{"formula": "tetragonal La5PtZn4", "sg": "P4/mmm, no. 123", "xc": "r²SCAN", "unit cell volume [Å³]": 260.8, "number of atoms in the cell": 10}
{"formula": "trigonal Ga3Al2BP6", "sg": "P3m1, no. 156", "xc": "PET-OMat-S (machine-learned potential)", "unit cell volume [Å³]": 231.9, "number of atoms in the cell": 12, "volume per atom [Å³]": 19.32}
{"formula": "La4NiPd3", "sg": "Pmm2", "xc": "r²SCAN", "conventional cell volume (Z = 1) [Å³]": 199.3, "volume per atom [Å³]": 24.91}
{"formula": "orthorhombic Li2CP2", "sg": "Fmmm, no. 69", "xc": "PET-OMat-S (machine-learned potential)", "volume of the unit cell (Z = 4) [Å³]": 483.4}
{"formula": "triclinic BaV3Mn4O12", "sg": "P1, no. 1", "xc": "PBE+U", "unit cell volume (Z = 1) [Å³]": 231.0, "volume per atom [Å³]": 11.55}
{"formula": "monoclinic ZnSiO3", "sg": "C2/m, no. 12", "xc": "MACE-MPA-0 (machine-learned potential)", "cell volume V (Z = 4) [Å³]": 197.8}
{"formula": "rhombohedral K4PtPd", "sg": "R-3m, no. 166", "xc": "PET-OMat-S (machine-learned potential)", "unit-cell volume (hexagonal axes) [Å³]": 701.5, "number of atoms in the cell": 18}
{"formula": "monoclinic InAlO3", "sg": "P21/m, no. 11", "xc": "r²SCAN", "volume of the conventional unit cell [Å³]": 124.7, "number of atoms in the cell": 10, "volume per atom [Å³]": 12.47}